Calculated properties

HSE06 run on trigonal In₃Sb₂ (P3̄m1) finished: density of states within about 0.2 eV of the Fermi level = 0.291 states/eV per atom
LDA run on LaYMgAl (P4mm) finished: density of states within about 0.2 eV of the Fermi level = 0.886 states/eV per atom, mean Fermi velocity = 2.158 10⁵ m/s